DFT results

YHfIr₂ (P4/mmm) was studied in r2SCAN, where its energy above the ground-state hull equals 5 meV atom⁻¹, its E_coh per atom equals 7.14 eV atom⁻¹, its D(EF) equals 0.54 per eV per atom, its γ_band equals 5.12 mJ/(mol K²), its ρ equals 14.47 g/cc and its energy of formation including the spin-orbit interaction equals -0.945 eV atom⁻¹.

Within r2SCAN, Ti₃Pd₄In (Pmma) is found to have an energy above the ground-state hull of 38 meV atom⁻¹, an E_coh per atom of 4.66 eV atom⁻¹, a D(EF) of 0.66 per eV per atom, a γ_band of 12.40 mJ/(mol K²) and a ρ of 8.87 g/cc.

Mg₁₄ZnSi (P-6m2) was studied in r2SCAN, where its energy above the ground-state hull equals 84 meV atom⁻¹, its E_coh per atom equals 1.85 eV atom⁻¹, its D(EF) equals 0.38 per eV per atom, its γ_band equals 14.4 mJ/(mol K²) and its ρ equals 2.13 g/cc.

ZrCu2Ga2 (I4/mmm) was studied in r2SCAN, where its energy above the ground-state hull equals 45 meV atom⁻¹, its E_coh per atom equals 4.19 eV atom⁻¹, its D(EF) equals 0.37 per eV per atom, its γ_band equals 4.30 mJ/(mol K²) and its ρ equals 7.73 g/cc.

Within r2SCAN, CaIrZn₄ (Pmma) is found to have an energy above the ground-state hull of 73 meV atom⁻¹, an E_coh per atom of 2.81 eV atom⁻¹, a D(EF) of 0.36 per eV per atom, a γ_band of 5.10 mJ/(mol K²), a ρ of 7.54 g/cc and an energy of formation including the spin-orbit interaction of -0.287 eV atom⁻¹.

Within r2SCAN, Ta₄C₂N (R-3m) is found to have an energy above the ground-state hull of 79 meV atom⁻¹, an E_coh per atom of 8.22 eV atom⁻¹, a D(EF) of 0.29 per eV per atom, a γ_band of 4.69 mJ/(mol K²), a ρ of 14.8 g/cc and an energy of formation including the spin-orbit interaction of -0.815 eV atom⁻¹.

Y₄TeS₂ (R-3m) was studied in r²SCAN+rVV10, where its energy above the ground-state hull equals 39 meV atom⁻¹, its E_coh per atom equals 5.47 eV atom⁻¹, its D(EF) equals 0.33 per eV per atom, its γ_band equals 5.46 mJ/(mol K²), its ρ equals 5.11 g/cc and its energy of formation including the spin-orbit interaction equals -1.753 eV atom⁻¹.

Sr₃Pd₄P₄ (Pmmm) was studied in r2SCAN, where its energy above the ground-state hull equals 0.0 meV atom⁻¹, its E_coh per atom equals 4.26 eV atom⁻¹, its D(EF) equals 0.26 per eV per atom, its γ_band equals 6.7 mJ/(mol K²) and its ρ equals 6.19 g/cc.

MgTi6Pd12 (R-3) was studied in r2SCAN, where its energy above the ground-state hull equals 83 meV atom⁻¹, its E_coh per atom equals 4.72 eV atom⁻¹, its D(EF) equals 0.71 per eV per atom, its γ_band equals 31.5 mJ/(mol K²) and its ρ equals 9.09 g/cc.

Within r2SCAN, Cu₂Au₄Ge (Cmmm) is found to have an energy above the ground-state hull of 95 meV atom⁻¹, an E_coh per atom of 3.57 eV atom⁻¹, a D(EF) of 0.33 per eV per atom, a γ_band of 5.39 mJ/(mol K²), a ρ of 14.21 g/cc and an energy of formation including the spin-orbit interaction of 0.051 eV atom⁻¹.

Sc₂IrPt₃Sn₄ (P-4m2) was studied in r2SCAN, where its energy above the ground-state hull equals 278 meV atom⁻¹, its E_coh per atom equals 5.10 eV atom⁻¹, its D(EF) equals 0.56 per eV per atom, its γ_band equals 13.2 mJ/(mol K²), its ρ equals 10.81 g/cc and its energy of formation including the spin-orbit interaction equals -0.552 eV atom⁻¹.

Within r2SCAN, Ba₃NiZn₃ (C2/m) is found to have an energy above the ground-state hull of 67 meV atom⁻¹, an E_coh per atom of 2.29 eV atom⁻¹, a D(EF) of 0.63 per eV per atom, a γ_band of 10.43 mJ/(mol K²) and a ρ of 5.28 g/cc.